Computed values

When a neutral O vacancy in Mn2SiO4 (Pnma) (site 4c at 0.05 0.25 0.71, O-rich) is calculated with r2SCAN+U, the change of net moment is 0.0 μB.

When the neutral germanium vacancy in In2GeS (I-42d) (Ge-rich regime) is calculated with r2SCAN+rVV10, the change of net moment is 0.0 μB.

When the neutral carbon vacancy in C4H4O2N2 (P-1) (2i site at (0.25, 0.93, 0.19), C-rich conditions) is calculated with r2SCAN+rVV10, the change of net moment is 0.0 μB.

When the neutral oxygen vacancy in monazite-type strontium chromate (Wyckoff 4e, x = 0.33, y = 0.6, z = 0.02, oxygen-rich growth conditions) is calculated with DFT (r2SCAN), the change of net moment is 2 μB.

When the neutral zirconium vacancy in 1T-zirconium disulfide (Zr-rich regime) is calculated with r2SCAN+rVV10, the change of net moment is 0.0 μB.

We ran r2SCAN+U on the neutral oxygen vacancy in BaVO3 (P1) (Wyckoff position 1a at (0.2, 0.19, 0.19), O-rich limit) and found that its change of net moment is 2 μB.

We ran DFT (r2SCAN) on the neutral germanium vacancy in MgGeTeO6 (P-31c) (Ge-rich regime) and found that its change of net moment is 0.0 μB.

We ran r2SCAN+U on the neutral vanadium vacancy in pyrochlore Y2V2O7 (V-rich regime) and found that its change of net moment is -5 μB.